Simulation summary

crystal  space group  method  remark  magnetic moment per formula unit [μB]
Ta3PdS  P4/nmm  DFT (PBE)  -  0.00
zinc blende VN  -  DFT (PBE)  not the ground state  0.77
LiGaSe2  I-42d  HSE06+D3  -  0.00
MnNi2Sb  P42/mmc  DFT (PBE)  not the ground state  4.19
Fe4Pt3Mn  C2/m  r2SCAN meta-GGA  another spin order may be lower  17.21
TiNi2Be  Fm-3m  r2SCAN meta-GGA  -  0.00
CsCl-type YIr  -  optB86b-vdW  -  0.00
Ag3Ge5P6  I-43m  r2SCAN meta-GGA  -  0.00
HfAu2Zn  P4/mmm  r2SCAN meta-GGA  -  0.6
HfV  P-6m2  DFT (PBEsol)  another spin order may be lower  1.10
Sc2Rh3Pd3  Pmmm  r2SCAN meta-GGA  -  0.00
TiBeP  P4/nmm  r2SCAN meta-GGA  -  0.00